First-principles data

ScPdCuAu (I-4m2) | DFT (r2SCAN) | bulk modulus B0: 145 GPa
Sc3Ir3Rh3Al2Ga (Imm2) | MACE-MPA-0 (machine-learned potential) | bulk modulus B0: 191 GPa
ordered Cs0.5K0.5Br (R-3m) | HSE12 | bulk modulus B0: 12 GPa
RhAg7 (Fm-3m) | hybrid DFT (HSE06) | bulk modulus B0: 104 GPa
B2 FeRh (Pm-3m) | DFT (r2SCAN) | bulk modulus B0: 215 GPa
Sr2ZrIrO6 (Fm-3m) | DFT (r2SCAN) | bulk modulus B0: 185 GPa
Zn3Al (Pmmm) | DFT (r2SCAN) | bulk modulus B0: 88 GPa
Fe13Ge2 (P-1) | DFT (r2SCAN) | bulk modulus B0: 160 GPa
CaPtZnAl2 (I4mm) | SevenNet-l3i5 (machine-learned potential) | bulk modulus B0: 77 GPa
Y2MnCo (R3m) | r2SCAN+rVV10 | bulk modulus B0: 54 GPa
Sc3NiC4 (Immm) | DFT (LDA) | bulk modulus B0: 204 GPa
InGa3N3Sb (P3m1) | PET-MAD-S 1.6 (machine-learned potential) (remark: doubtful: the cell is unstable against strain in DFT) | bulk modulus B0: 71 GPa
Er5NiPb3 (P63/mcm) | DFT (r2SCAN) | bulk modulus B0: 66 GPa
FeIr4Zn2Sn (P4/mmm) | DFT (r2SCAN) | bulk modulus B0: 235 GPa
Sr2B3C12PN3 (P321) | DFT (r2SCAN) | bulk modulus B0: 112 GPa
Co4CuAgSn8 (C2/m) | MACE-MPA-0 (machine-learned potential) | bulk modulus B0: 86 GPa
U2Tc (Cmmm) | DFT (r2SCAN) | bulk modulus B0: 149 GPa
Rb2PdF6 (P63mc) | DFT (r2SCAN) | bulk modulus B0: 25 GPa
ScZr3C4 (P2/c) | DFT (r2SCAN) | bulk modulus B0: 210 GPa
CaCdGe (P4/nmm) | hybrid DFT (HSE06) | bulk modulus B0: 51 GPa
PbSnNb2S4 (P3m1) | DFT (r2SCAN) | bulk modulus B0: 49 GPa
Cs2CuBrCl6 (I4/mmm) | r2SCAN+rVV10 | bulk modulus B0: 19 GPa
Cu8ZnBe3O16 (P-4m2) | DFT (r2SCAN) | bulk modulus B0: 198 GPa
LiTbGe (P-62m) | DFT (r2SCAN) | bulk modulus B0: 64 GPa
YB3O6 (Ibam) | DFT (r2SCAN) | bulk modulus B0: 155 GPa
Pt6CuSb (Fm-3m) | PET-OMat-S (machine-learned potential) | bulk modulus B0: 198 GPa
gadolinium trihydride (GdH3) (P63/mmc) | DFT (r2SCAN) | bulk modulus B0: 84 GPa [experimental value: GdH3 (hexagonal (hcp metal sublattice)): bulk modulus = 80 GPa (pressure derivative fixed at 4, equation of state fit)]
WRhIr2 (Ama2) | DFT (r2SCAN) | bulk modulus B0: 359 GPa
Ta2Cr (I4/mmm) | MACE-MPA-0 (machine-learned potential) | bulk modulus B0: 245 GPa
MnGaPo2 (P-3m1) | DFT (r2SCAN) | bulk modulus B0: 16 GPa
SrCa6Zn2 (C2/m) | DFT (r2SCAN) | bulk modulus B0: 21 GPa
LaAuIn2 (I4/mmm) | DFT (r2SCAN) | bulk modulus B0: 63 GPa